Calculated properties

Within r2SCAN, α-aluminum orthoarsenate is found to have a cell volume of 247.9 Å³ and a number of formula units Z of 3.